Ge2O3 [R-3], holes
functional: r2SCAN with spin–orbit coupling
(PF/τ)_max (300 K): 3.5 ×10¹⁰ W/(m K² s)
(PF/τ)_max (600 K): 14 ×10¹⁰ W/(m K² s)
(PF/τ)_max (900 K): 31 ×10¹⁰ W/(m K² s)